BaCr–a-HfO2 interface; r²SCAN with HSE06 band edges (remark: a learned potential made the glass; doubtful); hole barrier 4.576 eV
triclinic Pr3CBr5 [P-1, No. 2]; r²SCAN+rVV10 (remark: 4f levels left out); energy above hull 0.0 meV/atom; density 4.99 g/cm³
cubic LaTe(100) deposited on tetragonal IrO2(110); r²SCAN+rVV10; work of separation 3.48 J/m²; shortest distance across 2.40 Å; contact potential -3.03 eV
HfZrV4 [F-43m], Ti substituting for Hf, 1 in 4; r2SCAN; density of states within about 0.4 eV of the Fermi level 1.925 states/eV per atom
tetragonal Ni5CuAl4 [P4/mmm, No. 123]; r2SCAN; interband ε2 (3 eV) 9.6; interband ε2 (5 eV) 10
rhombohedral Ti3NbC4 [R-3m, No. 166]; r2SCAN; density 5.66 g/cm³; energy above competing phases 13 meV/atom; cohesive energy 7.28 eV/atom; states at Fermi level 0.24 per eV per atom
triclinic Hf2ON2 [P1, No. 1], H interstitial, in the growth that favours it most; r²SCAN with HSE06 band edges; formation energy with Fermi level in mid gap 0.47 eV
tetragonal LiNi2O4 [I4_1/amd, No. 141]; r²SCAN+U (remark: the magnetic order is undecided); largest atomic moment 0.67 μB; magnetisation 0.18 T; size of the spin polarisation at Fermi level 100 %; lead of parallel spins over the best other order 2 meV per magnetic atom
monoclinic ZrO2 [P2_1/c, No. 14], complex formed by the H interstitial and Al replacing Zr; HSE06; metastable transition level above valence band (0/-1) 5.20 eV; metastable transition level below conduction band (0/-1) 0.01 eV; metastable transition level above valence band (-1/-2) 3.49 eV; metastable transition level below conduction band (-1/-2) 1.72 eV
Y2NbPd9 [P4/mmm]; r2SCAN; elastic constant (C11) 241 GPa; elastic constant (C12) 117 GPa; elastic constant (C13) 118 GPa; elastic constant (C33) 233 GPa; elastic constant (C44) 85.3 GPa; elastic constant (C66) 90.9 GPa
tetragonal KCdAs [P4/nmm, No. 129]; r²SCAN+rVV10; shear modulus 18 GPa; Young's modulus 46 GPa
19H-SiC; r2SCAN; largest shear thickness coupling k2 0.0 %; largest clamped film e31f 0.03 C/m²; largest harvesting figure 0.01 GPa
RaCd2P2 [I4/mmm], neutral Cd vacancy, 25-atom cell; HSE06; computed widest gap near the Fermi level 1.049 eV; computed gap between filled and empty levels 0.000 eV
monoclinic Rb6H4ClF [C2/m, No. 12]; r²SCAN+D3(BJ); lowest optical phonon at the zone centre (negative if imaginary) 42.34 cm⁻¹; mean electronic relative permittivity 2.482; long-wavelength refractive index (mean over directions) 1.575
tetragonal Sr2Pd4CuGa3 [P-4m2, No. 115], Zn replacing Pd (site 1 of 3), 25% Zn; LAK; density of states within about 0.4 eV of the Fermi level 0.426 states/eV per atom
Al2W3O12 [Pbcn]; r2SCAN; energy of formation -2.60 eV per atom
sodalite-type Ca4Al6O13; HSE06; share of the heat-carrying phonons' scattering that is by four-phonon collisions at 300 K by the Boltzmann equation in HSE06 6.6 %
monoclinic Gd6Al9SiO23N [C2, No. 5]; r2SCAN; volume 11.1 Å³ per atom
tetragonal IrPdAl2 [P4/mmm, No. 123]; r2SCAN (remark: elastically unstable); elastic constant (C11) 352 GPa; elastic constant (C12) 118 GPa; elastic constant (C13) 145 GPa; elastic constant (C33) 362 GPa; elastic constant (C44) 107 GPa; elastic constant (C66) -22.2 GPa
tetragonal GeTe2 [I-42d, No. 122], (110) facet, 8.2 Å film; HSEsol+SOC; surface ionization energy 4.62 eV
monoclinic K2CaZrSe4 [P2/m, No. 10], at 300 K; r²SCAN+rVV10; lattice thermal conductivity within one 100 nm grain (a) 2.2 W/(m K); lattice thermal conductivity within one 100 nm grain (b) 3.1 W/(m K); lattice thermal conductivity within one 100 nm grain (c) 1.8 W/(m K)
Pd5Se [Cmmm]; r2SCAN; permittivity at 633 nm (ε1) -11; permittivity at 633 nm (ε2) 22
cubic Cs2HgInBr6 [Fm-3m, No. 225]; r²SCAN+rVV10; density 5.06 g/cm³; energy above competing phases 54 meV/atom; cohesive energy 2.71 eV/atom; states at Fermi level 0.11 per eV per atom
FeGaGe [Fddd]; r2SCAN; elastic constant (C11) 175 GPa; elastic constant (C12) 76.4 GPa; elastic constant (C13) 50.2 GPa; elastic constant (C22) 199 GPa; elastic constant (C23) 45.0 GPa; elastic constant (C33) 242 GPa